Calculated properties

* Ca10(PO4)6Te in P-3, No. 147: DFT (r2SCAN) conventional cell volume 544.1 Å³, number of formula units Z 1